DFT results

Mg$_{2}$HfPO$_{6}$ (R3, #146) / GGA-PBEsol (remark: doubtful: the average over energy may be far from the value at the Fermi level itself, and can even change the other way) / electronic DOS in a window of about ±0.2 eV centered on the Fermi energy: 0.459 states/eV per atom
TaNi$_{2}$B$_{4}$ (Immm, #71), at 1.5 GPa / GGA-PBEsol / electronic DOS in a window of about ±0.2 eV centered on the Fermi energy: 0.389 states/eV per atom
Ti3Se (Cmcm) / HSE06 hybrid DFT / electronic DOS in a window of about ±0.2 eV centered on the Fermi energy: 0.379 states/eV per atom
Cu$_{5}$Fe (Cmmm, #65) / PBEsol+SOC / electronic DOS in a window of about ±0.2 eV centered on the Fermi energy: 0.800 states/eV per atom / maximum local spin moment: 2.680 μ_B / maximum magnitude of the site-projected orbital moment: 0.087 μ_B
Hf$_{2}$MoCu (P4/mmm, #123) / rev-vdW-DF2 / electronic DOS in a window of about ±0.2 eV centered on the Fermi energy: 0.868 states/eV per atom / mean Fermi speed: 3.971 10⁵ m/s
La2Ni2Au (Cmmm), -2.4% biaxial strain in the (001) plane, other dimensions held / GAM / electronic DOS in a window of about ±0.2 eV centered on the Fermi energy: 0.857 states/eV per atom / elastic strain energy: 14.61 meV/atom / average in-plane normal stress (+ tensile, − compressive): -3.558 GPa
CsCuAs (C2/m, #12), -1.5% biaxial strain in the (100) plane / GGA-PBEsol / electronic DOS in a window of about ±0.2 eV centered on the Fermi energy: 0.677 states/eV per atom
Mg2Cd (C2/c) / mBEEF / electronic DOS in a window of about ±0.2 eV centered on the Fermi energy: 0.297 states/eV per atom
WNi$_{4}$Al (F$\bar{4}$3m, #216) / r2SCAN meta-GGA / electronic DOS in a window of about ±0.2 eV centered on the Fermi energy: 0.770 states/eV per atom / spin polarisation in the vicinity of the Fermi level: 36.73 %
NbTaCo (Imma, #74) / DFT-LDA / electronic DOS in a window of about ±0.2 eV centered on the Fermi energy: 1.290 states/eV per atom
AlB$_{3}$As$_{4}$ (R3m, #160), on the lattice of AlB3P4 / r2SCAN meta-GGA / electronic DOS in a window of about ±0.2 eV centered on the Fermi energy: 0.091 states/eV per atom
Ga$_{3}$PAs$_{2}$ (P$\bar{3}$m1, #164), on the lattice of In3PAs2 / r2SCAN meta-GGA / electronic DOS in a window of about ±0.2 eV centered on the Fermi energy: 0.598 states/eV per atom
Si3Te4 (R-3m) / DFT-LDA (remark: doubtful) / electronic DOS in a window of about ±0.2 eV centered on the Fermi energy: 0.496 states/eV per atom
LaPdSi (I41md), (100) surface, 8.5 Å film / r2SCAN meta-GGA / electronic DOS in a window of about ±0.2 eV centered on the Fermi energy: 0.555 states/eV per atom
AuAgIn$_{2}$ (P3m1, #156) / GGA-PBEsol / electronic DOS in a window of about ±0.2 eV centered on the Fermi energy: 0.389 states/eV per atom / mean Fermi speed: 8.066 10⁵ m/s
tetrataenite (NiFe), +0.75% uniaxial strain along [110] / LDA (VWN) / electronic DOS in a window of about ±0.2 eV centered on the Fermi energy: 0.699 states/eV per atom / mean Fermi speed: 4.227 10⁵ m/s / spin polarisation in the vicinity of the Fermi level: -22.73 % / maximum local spin moment: 2.485 μ_B; vs experimental value: unstrained Fe0.5Ni0.5 (alloy, Fm-3m): ordered moment = 2.54 μB (single crystal, for Fe, 300 K, disordered, neutron scattering)
LaAg2Al2 (I4/mmm), +1% uniaxial strain along [110] / DFT-LDA / electronic DOS in a window of about ±0.2 eV centered on the Fermi energy: 0.618 states/eV per atom / elastic strain energy: 0.400 meV/atom / uniaxial stress (tension positive): 0.668 GPa
ZrNi$_{2}$Zn$_{3}$ (P6/mmm, #191) / GGA-PBEsol (remark: doubtful: the average over energy may be far from the value at the Fermi level itself, and can even change the other way) / electronic DOS in a window of about ±0.2 eV centered on the Fermi energy: 0.689 states/eV per atom
La$_{2}$PtAs$_{2}$ (P6$_{3}$/mmc, #194) / BLYP / electronic DOS in a window of about ±0.2 eV centered on the Fermi energy: 0.171 states/eV per atom
LaNiGa3 (I4mm), +0.75% uniaxial strain along [001] / mBEEF / electronic DOS in a window of about ±0.2 eV centered on the Fermi energy: 0.481 states/eV per atom
WMo$_{5}$Al$_{2}$ (P$\bar{4}$m2, #115) / DFT-LDA / electronic DOS in a window of about ±0.2 eV centered on the Fermi energy: 0.451 states/eV per atom
TiNb$_{2}$Ru$_{3}$(101) (P4/mmm, #123), 11.6 Å film / rev-vdW-DF2 / electronic DOS in a window of about ±0.2 eV centered on the Fermi energy: 0.695 states/eV per atom
Ti$_{3}$C (Immm, #71) / HSEsol / electronic DOS in a window of about ±0.2 eV centered on the Fermi energy: 0.586 states/eV per atom / mean Fermi speed: 3.599 10⁵ m/s
Ga$_{5}$NAs$_{4}$ (R3m, #160) / BEEF-vdW / electronic DOS in a window of about ±0.2 eV centered on the Fermi energy: 0.079 states/eV per atom
Nb$_{3}$Al$_{2}$ (P4/mbm, #127) / AM05 / electronic DOS in a window of about ±0.2 eV centered on the Fermi energy: 0.409 states/eV per atom
TaMo$_{7}$ (P4/mmm, #123) / SCAN / electronic DOS in a window of about ±0.2 eV centered on the Fermi energy: 0.477 states/eV per atom
Pt$_{2}$Si$_{3}$ (P6$_{3}$/mmc, #194), at 4 GPa / r2SCAN meta-GGA / electronic DOS in a window of about ±0.2 eV centered on the Fermi energy: 0.242 states/eV per atom
CoIrNi4Zn2C2 (I4/mmm) / rMS-RPBEl / electronic DOS in a window of about ±0.2 eV centered on the Fermi energy: 0.603 states/eV per atom
Ru$_{3}$NiAl$_{4}$ (Cmmm, #65), -0.8% uniaxial strain along [001] / BLYP / electronic DOS in a window of about ±0.2 eV centered on the Fermi energy: 0.493 states/eV per atom
HfNb$_{2}$WC$_{3}$ (R3m, #160), at 3 GPa / vdW-DF / electronic DOS in a window of about ±0.2 eV centered on the Fermi energy: 0.435 states/eV per atom
Y$_{4}$Ir$_{3}$Au (P4/mmm, #123), +2% uniaxial strain along [100] / TM (remark: doubtful) / electronic DOS in a window of about ±0.2 eV centered on the Fermi energy: 0.472 states/eV per atom
TiIr$_{5}$P (P4/mmm, #123) / HSE06 hybrid DFT / electronic DOS in a window of about ±0.2 eV centered on the Fermi energy: 0.338 states/eV per atom / G$_{VRH}$: 174.0 GPa / Young's modulus E in the Hill approximation: 442.4 GPa / elastic stiffness constant C$_{11}$: 519.6 GPa / elastic stiffness constant C$_{12}$: 248.6 GPa / elastic stiffness constant C$_{13}$: 199.2 GPa